Simulation summary

[HSE06 + SOC] BaMg4Ge3 (barium magnesium germanide) [P4/mmm, tetragonal]: intrinsic a-axis conductivity normalised by the relaxation time τ at 300 K = 17 ×10¹⁸ per Ω m s, intrinsic a-axis conductivity normalised by the relaxation time τ at 600 K = 22 ×10¹⁸ per Ω m s, intrinsic a-axis conductivity normalised by the relaxation time τ at 900 K = 29 ×10¹⁸ per Ω m s, undoped electrical conductivity over relaxation time along the c axis at 600 K = 18 ×10¹⁸ per Ω m s, undoped electrical conductivity over relaxation time along the c axis at 900 K = 22 ×10¹⁸ per Ω m s
[r2SCAN+U shifted to the HSE06 gap] Li2Cr2PaO7 (lithium chromium protactinium oxide) [Cm, monoclinic]: index of refraction at 589 nm for light polarized perpendicular to the ab-plane = 2.33, refractive index n along [010] at λ = 589 nm = 2.46, refractive index at 589 nm for light polarized along a = 2.81
[HSE06 + SOC] AlAs/Zn0.5Mg0.5S0.875Te0.125 on Ge(110) (remark: this method failed a lab check: barrier for electrons): conduction band offset of Zn0.5Mg0.5S0.875Te0.125 with respect to AlAs = 0.088 eV
[r2SCAN+rVV10] intermetallic Ca3Rh [Cmcm, orthorhombic]: average QTAIM charge of Ca = 1.04 e, average QTAIM charge of Rh = -3.11 e
[r2SCAN meta-GGA] Y2Sc3AlN6 (yttrium scandium aluminum nitride) [C2, monoclinic], Mg_{Sc} center (site 2 of 3), 1 in 12: energy of substitution = 3.4 eV
[r2SCAN meta-GGA] Zr6MnAs2 (zirconium manganese arsenide) [P-62m, hexagonal]: C11 = 207 GPa, C12 = 85.5 GPa, C13 = 83.3 GPa, C33 = 140 GPa, C44 = 79.2 GPa
[r2SCAN with HSE06 band edges] sillenite-type Bi12O20Si, O_{i} center, in the growth that favours it most (remark: further charges may be stable): defect formation energy with E_F halfway between the VBM and CBM = 1.60 eV
[r2SCAN meta-GGA] CaNi4Ga8 [I4/mmm]: plasma frequency ω_p = 4.40 eV, rms electron group velocity at E_F = 6.02 ×10⁵ m/s, ρ·λ = 16.2 ×10⁻¹⁶ Ω m², lowest Drude plasma frequency = 3.71 eV, maximum plasma frequency = 4.71 eV, resistivity–mean free path product along the best axis = 14.5 ×10⁻¹⁶ Ω m²
[r2SCAN meta-GGA] Ba8In2Ga [C2/m]: orbital-resolved DOS at E_F for Ba 5d (eV⁻¹ per Ba atom) = 0.42, orbital-resolved DOS at E_F for In 5s (eV⁻¹ per In atom) = 0.017, orbital-resolved DOS at E_F for In 5p (eV⁻¹ per In atom) = 0.61, orbital-resolved DOS at E_F for Ga 4s (eV⁻¹ per Ga atom) = 0.015, orbital-resolved DOS at E_F for Ga 4p (eV⁻¹ per Ga atom) = 0.56
[HSE06+D3] YIn3N4 [I-42m]: computed band gap = 1.9 eV
[r2SCAN+rVV10, against HSE06's band edges] I2NbSTe [P-1, triclinic], H_{i} center: donor ionisation energy (E_C − E_D) = 1.13 eV, acceptor transition level relative to the valence band maximum = 0.74 eV, deepest defect level measured from the nearest band edge = 0.74 eV
[r2SCAN+rVV10] CuHg2GaTe4 (copper mercury gallium telluride) [I-4, tetragonal]: size of the Ga NMR quadrupolar coupling C_Q = 2.17 MHz, Ga NQR frequency ν_NQR (highest line) = 1.09 MHz, electric field gradient V_zz at Te = -17.3 ×10²¹ V/m², EFG asymmetry parameter η at the Te site = 0.97
[r2SCAN meta-GGA] intermetallic Pd4Ga [Cmmm, orthorhombic]: density of states N(E) averaged over approximately E_F ± 0.2 eV = 0.484 states/eV per atom
[r2SCAN meta-GGA] Rb2NaErF6 [Fm-3m]: Pugh's ratio B/G = 1.76, v_l = 3.99 km s⁻¹, shear wave velocity = 2.27 km s⁻¹, average sound velocity = 2.52 km s⁻¹, characteristic Debye temperature Θ = 292 K, minimal lattice thermal conductivity (k_min) = 0.72 W/m-K
[r2SCAN+rVV10] film of CrB-type NiB(111) on orthorhombic TiSi(001), fit 2: work of separation per unit area = 2.91 J/m2, closest atomic contact across the interface = 2.03 Å, contact potential difference Φ(NiB) − Φ(TiSi) = 1.41 eV
[r2SCAN+rVV10] Ca2CdSnCl8 (calcium cadmium tin chloride) [P2/m, monoclinic]: Cd–Cl nearest-neighbor distance = 2.62 Å, Ca–Cl nearest-neighbor distance = 2.73 Å, Sn–Cl nearest-neighbor distance = 2.81 Å